Calculations on the Ia$\bar{3}$ indium oxide (100)/Fm$\bar{3}$m barium sulfide (100) heterointerface with r2SCAN+rVV10 with HSE06 band edges yield a valence offset (film less substrate) of -1.80 eV and a conduction offset (film less substrate) of -2.26 eV.